Calculated properties

a-Al₀.₈₂La₀.₁₈O₁.₅ by r2SCAN+rVV10 (remark: a learned potential made the glass) -> harmonic specific heat at 100 K 0.202 J/(g K), harmonic specific heat at 150 K 0.329 J/(g K), harmonic specific heat at 200 K 0.437 J/(g K), harmonic specific heat at 250 K 0.525 J/(g K), harmonic specific heat at 300 K 0.594 J/(g K), harmonic specific heat at 400 K 0.688 J/(g K)
amorphous Sb45Ge19S36 by r2SCAN+rVV10 (remark: a learned potential made the glass) -> harmonic specific heat at 100 K 0.207 J/(g K), harmonic specific heat at 150 K 0.249 J/(g K), harmonic specific heat at 200 K 0.272 J/(g K), harmonic specific heat at 250 K 0.284 J/(g K), harmonic specific heat at 300 K 0.292 J/(g K), harmonic specific heat at 400 K 0.300 J/(g K)
amorphous Al62B20Si11Ca7 oxide by r2SCAN+rVV10 (remark: a learned potential made the glass) -> harmonic specific heat at 500 K 1.03 J/(g K), harmonic specific heat at 600 K 1.09 J/(g K)
a-Sn₀.₅₂In₀.₄₈O₁.₇₆ by r2SCAN+rVV10 (remark: a learned potential made the glass) -> harmonic specific heat at 500 K 0.427 J/(g K), harmonic specific heat at 600 K 0.441 J/(g K)
Fe₃₃.₃Zr₆₆.₇ amorphous alloy by DFT (r2SCAN) (remark: a learned potential made the glass) -> harmonic specific heat at 500 K 0.309 J/(g K), harmonic specific heat at 600 K 0.310 J/(g K)
a-Ta₀.₅₄Si₀.₁₈Hf₀.₁₇Al₀.₁₁O₂.₂₁₅ by r2SCAN+rVV10 (remark: a learned potential made the glass) -> harmonic specific heat at 500 K 0.400 J/(g K), harmonic specific heat at 600 K 0.417 J/(g K)
B₂₂Co₇₃Zr₅ amorphous alloy by DFT (r2SCAN) (remark: a learned potential made the glass) -> harmonic specific heat at 100 K 0.218 J/(g K), harmonic specific heat at 150 K 0.310 J/(g K), harmonic specific heat at 200 K 0.367 J/(g K), harmonic specific heat at 250 K 0.403 J/(g K), harmonic specific heat at 300 K 0.426 J/(g K), harmonic specific heat at 400 K 0.454 J/(g K)
a-Si₀.₆₈Mg₀.₂₆B₀.₀₆OxNy (N/(N+O) = 0.45) by r2SCAN+rVV10 (remark: a learned potential made the glass) -> harmonic specific heat at 500 K 1.00 J/(g K), harmonic specific heat at 600 K 1.07 J/(g K)
a-Ta₀.₄Al₀.₃₁Hf₀.₂₉O₂.₀₄₅ by r2SCAN+rVV10 (remark: a learned potential made the glass) -> harmonic specific heat at 100 K 0.131 J/(g K), harmonic specific heat at 150 K 0.199 J/(g K), harmonic specific heat at 200 K 0.254 J/(g K), harmonic specific heat at 250 K 0.297 J/(g K), harmonic specific heat at 300 K 0.330 J/(g K), harmonic specific heat at 400 K 0.374 J/(g K)
a-Ti₀.₈₂Ba₀.₁₈O₁.₈₂ by r2SCAN+rVV10 (remark: a learned potential made the glass) -> harmonic specific heat at 100 K 0.225 J/(g K), harmonic specific heat at 150 K 0.345 J/(g K), harmonic specific heat at 200 K 0.439 J/(g K), harmonic specific heat at 250 K 0.510 J/(g K), harmonic specific heat at 300 K 0.562 J/(g K), harmonic specific heat at 400 K 0.630 J/(g K)
a-Si₀.₅₈N₀.₄₂ (2.717 g/cc) by r2SCAN+rVV10 (remark: a learned potential made the glass) -> harmonic specific heat at 500 K 0.922 J/(g K), harmonic specific heat at 600 K 0.975 J/(g K)
amorphous Fe56B16Ta16Si12 by DFT (r2SCAN) (remark: a learned potential made the glass) -> harmonic specific heat at 100 K 0.178 J/(g K), harmonic specific heat at 150 K 0.247 J/(g K), harmonic specific heat at 200 K 0.288 J/(g K), harmonic specific heat at 250 K 0.313 J/(g K), harmonic specific heat at 300 K 0.330 J/(g K), harmonic specific heat at 400 K 0.350 J/(g K)
amorphous Sn51Ga49 oxide by r2SCAN+rVV10 (remark: a learned potential made the glass) -> harmonic specific heat at 100 K 0.170 J/(g K), harmonic specific heat at 150 K 0.258 J/(g K), harmonic specific heat at 200 K 0.326 J/(g K), harmonic specific heat at 250 K 0.379 J/(g K), harmonic specific heat at 300 K 0.417 J/(g K), harmonic specific heat at 400 K 0.468 J/(g K)
a-Zn₀.₅₃Sn₀.₄₇O₁.₄₇ by r2SCAN+rVV10 (remark: a learned potential made the glass) -> harmonic specific heat at 100 K 0.187 J/(g K), harmonic specific heat at 150 K 0.272 J/(g K), harmonic specific heat at 200 K 0.337 J/(g K), harmonic specific heat at 250 K 0.386 J/(g K), harmonic specific heat at 300 K 0.420 J/(g K), harmonic specific heat at 400 K 0.464 J/(g K)
B₃₀Co₅₉Zr₁₁ amorphous alloy by DFT (r2SCAN) (remark: a learned potential made the glass) -> harmonic specific heat at 500 K 0.482 J/(g K), harmonic specific heat at 600 K 0.493 J/(g K)
a-Al₀.₆₃Zr₀.₂₇Hf₀.₁O₁.₆₈₅ by r2SCAN+rVV10 (remark: a learned potential made the glass) -> harmonic specific heat at 500 K 0.664 J/(g K), harmonic specific heat at 600 K 0.694 J/(g K)